First-principles data

Crystal  Symmetry  Functional  Remark  Result  expt.
Zn2Zr3Y2  R3m  r2SCAN  -  formation energy relative to the convex hull 50 meV atom⁻¹; atomisation energy per atom 4.21 eV per atom; DOS at E_F 0.31 per eV per atom; band value of the electronic specific heat coefficient 5.18 mJ/(mol K²); ρ_calc 6.04 g/cm^3  -
Ga3Pt3Ni2  P6_3/mcm  r2SCAN  -  formation energy relative to the convex hull 100 meV atom⁻¹; atomisation energy per atom 4.81 eV per atom; DOS at E_F 0.38 per eV per atom; band value of the electronic specific heat coefficient 7.28 mJ/(mol K²); ρ_calc 13.9 g/cm^3; formation energy per atom including spin-orbit coupling -0.425 eV per atom  -
amorphous B–N–H (46 at.% B, 16 at.% N and 38 at.% H, ρ = 1.966 g/cm³)  -  r2SCAN+rVV10  a learned potential made the glass  S_vib at room temperature 0.649 k_B per atom; energy of zero-point motion 196 meV atom⁻¹  -
Zn2Au2Sr3Sb4  P-3m1  r2SCAN+rVV10  -  formation energy relative to the convex hull 10 meV atom⁻¹; atomisation energy per atom 3.35 eV per atom; DOS at E_F 0.03 per eV per atom; band value of the electronic specific heat coefficient 0.9 mJ/(mol K²); ρ_calc 7.00 g/cm^3; formation energy per atom including spin-orbit coupling -0.809 eV per atom  -
La8InGa2  C2/m  r2SCAN  -  formation energy relative to the convex hull 74 meV atom⁻¹; atomisation energy per atom 3.94 eV per atom; DOS at E_F 0.84 per eV per atom; band value of the electronic specific heat coefficient 21.8 mJ/(mol K²); ρ_calc 6.34 g/cm^3  -
calcium sulphate (CaSO4)  P2_1/c  a learned potential, harmonic, on a structure that the potential relaxed and DFT didn't  -  vibrational entropy at 298 K by a learned potential 108.0 J/(mol K)  CaSO4 (Cmcm): standard entropy = 107 J/(mol K) (298 K)
CrP2Se6  R3  r2SCAN+rVV10  -  molar heat capacity at constant volume at 50 K 76.5 J/(mol K); molar heat capacity at constant volume at 100 K 136.8 J/(mol K); molar heat capacity at constant volume at 200 K 187.2 J/(mol K); molar heat capacity at constant volume at 298 K 204.3 J/(mol K); molar heat capacity at constant volume at 600 K 218.7 J/(mol K); molar heat capacity at constant volume at 1000 K 222.3 J/(mol K)  -
V4N  Cmmm  PBEsol+DMFT  -  Sommerfeld coefficient 7.045 mJ/(mol K²)  -
LaZr8  I4/mmm  r2SCAN  -  formation energy relative to the convex hull 124 meV atom⁻¹; atomisation energy per atom 5.37 eV per atom; DOS at E_F 1.42 per eV per atom; band value of the electronic specific heat coefficient 30.24 mJ/(mol K²); ρ_calc 6.59 g/cm^3  -
n = 2 Ruddlesden–Popper Ti2Sr3O7  -  PBEsol  -  entropy at 298.15 K 283.3 J/(mol K)  -
Ir4RuCo3  P4/mmm  r2SCAN  -  formation energy relative to the convex hull 64 meV atom⁻¹; atomisation energy per atom 6.08 eV per atom; DOS at E_F 1.00 per eV per atom; band value of the electronic specific heat coefficient 18.96 mJ/(mol K²); ρ_calc 16.78 g/cm^3; formation energy per atom including spin-orbit coupling 0.032 eV per atom  -
NbV2Se2S4  P3m1  r2SCAN+rVV10  -  formation energy relative to the convex hull 115 meV atom⁻¹; atomisation energy per atom 4.80 eV per atom; DOS at E_F 0.18 per eV per atom; band value of the electronic specific heat coefficient 3.69 mJ/(mol K²); ρ_calc 4.47 g/cm^3  -